Simulation summary

compound & symmetry & system & method & surface energy σ [J m⁻²] \\
\hline
CdSb2 & I4122 & (110) surface & r²SCAN & 0.3 \\
Zn3Mn3(AsO4)4 & P21/c & (001) surface & r2SCAN+U & 0.6 \\
ZnBe3Te4 (331) & P-43m & - & r2SCAN+rVV10 & 0.7 \\
CsAlS2 (010) & C2/c & - & r²SCAN & 0.1 \\
La5B2N6 & C2/m & (010) surface & r²SCAN & 1.2 \\
ScRu4Ga3 (001) & Pmmm & - & r²SCAN & 1.9 \\
NbTeCl (100) & C2/m & - & r2SCAN+D4 & 0.1 \\
Er3AlC & Pm-3m & (100) surface & r²SCAN & 1.3 \\